Calculated properties

At the r²SCAN level, Ni2BeSi (space group Fm-3m) shows a mismatch between the occupied Ni d states and those of Pd of 0.38 eV.